Computed values

## Ti5Ge in Cmmm
DFT-PBEsol results
volume of the unit cell (12 atoms): 191.0 Å³

## HfZrRh2As2 in P-4m2
revPBE0 results
volume of the conventional unit cell: 111.1 Å³
number of formula units Z: 1

## GeB2ZrS3O3 in P1
DFT (r2SCAN) results
cell volume V: 174.7 Å³
number of formula units Z: 1

## Re3PS3 in P-1
DFT (r2SCAN) results
unit-cell volume (14 atoms): 264.9 Å³
volume per atom: 18.92 Å³

## YMg2Si2 in P4/mmm
DFT (r2SCAN) results
unit-cell volume: 100.7 Å³
number of formula units Z: 1

## MgHg2N2 in P-3m1
PET-OMAD-S (machine-learned potential) results
unit cell volume: 69.42 Å³
number of atoms in the cell: 5

## CdPO3 in R3
SevenNet-l3i5 (machine-learned potential) results
unit-cell volume (hexagonal axes): 534.5 Å³
number of formula units Z: 6

## Cs2MgGe3Se8 in P2_12_12_1
DFT-PBEsol results
unit cell volume (Z = 4): 1723 Å³

## SrSc2Hf2N5 in C2/m
DFT (r2SCAN) results
unit cell volume (Z = 2): 251.6 Å³

## SrCO in I4mm
DFT (r2SCAN) results
cell volume V (6 atoms): 97.50 Å³
volume per atom: 16.25 Å³

## NaBaCdSb in P4_2/mmc
DFT-PBEsol results
unit cell volume (Z = 2): 247.2 Å³

## ordered Cd0.75Zn0.25Te0.5Se0.5 in P1
Stillinger-Weber (force field) results
volume of the unit cell (8 atoms): 234.5 Å³

## BaScCuTe2Se in Cmc21
DFT-PBEsol results
volume of the unit cell: 644.6 Å³
number of formula units Z: 4

## TiFeIrAl in F-43m
DFT (r2SCAN) results
conventional cell volume (16 atoms): 210.5 Å³

## InGa3Sb3As in Amm2
r2SCAN+D3(BJ)-ATM results
volume of the unit cell: 456.9 Å³
number of formula units Z: 2

## Be3CdHg3S7 in R3m
DFT-PBEsol results
conventional cell volume (hexagonal axes): 845.0 Å³
number of atoms in the cell: 42

## r-BN
rev-vdW-DF2 results
unit cell volume (hexagonal axes): 53.02 Å³
number of atoms in the cell: 6

## Ru2RhNi2Ga5 in R-3m
DFT (r2SCAN) results
cell volume V (hexagonal axes): 388.7 Å³
number of atoms in the cell: 30

## K2ZnBr4 in P2_1
r2SCAN+rVV10 results
volume of the unit cell: 448.8 Å³
number of formula units Z: 2

## vacancy-ordered double perovskite Rb2TiI6
r2SCAN+rVV10 results
cell volume: 1434 Å³
number of atoms in the cell: 36
volume per atom: 39.84 Å³

## Mn2Au6Zn in P4_2/mnm
DFT (r2SCAN) results
cell volume: 298.4 Å³
number of atoms in the cell: 18
volume per atom: 16.58 Å³

## AgCu3 in C2/m
PET-MAD-S 1.6 (machine-learned potential) results
unit-cell volume: 104.3 Å³
number of formula units Z: 2

## ordered Ga0.375Al0.625N in P3m1
DFT-PBEsol results
volume of the conventional unit cell: 173.0 Å³
number of atoms in the cell: 16

## Al7C3N3 in P6_3mc
DFT-PBEsol results
unit cell volume (Z = 2): 289.1 Å³

## LiCr(CN2)2 in C2/c
DFT-PBE results
unit cell volume (32 atoms): 331.5 Å³
volume per atom: 10.36 Å³

## Zr3TiC2Ge2 in P3m1
DFT (r2SCAN) results
unit cell volume: 126.1 Å³
number of formula units Z: 1
volume per atom: 15.76 Å³

## body-centered tetragonal In
PBE+D3(BJ) results
unit cell volume: 52.64 Å³
number of atoms in the cell: 2

## CrSbSe4 in C2/m
r2SCAN+rVV10 results
volume of the conventional unit cell: 286.8 Å³
number of formula units Z: 2

## Na2OsVO6 in C2/m
r2SCAN+U results
volume of the conventional unit cell (Z = 2): 211.0 Å³

## Cu2In2S3Se in C2
PBE+D4+U results
unit cell volume: 349.7 Å³
number of atoms in the cell: 16
volume per atom: 21.86 Å³

## ordered W0.5Mo0.5Se2 in P-6m2
r2SCAN+rVV10 results
cell volume (6 atoms): 124.4 Å³

## RaMnSbAs in P4/nmm
DFT (r2SCAN) results
unit cell volume: 235.8 Å³
number of formula units Z: 2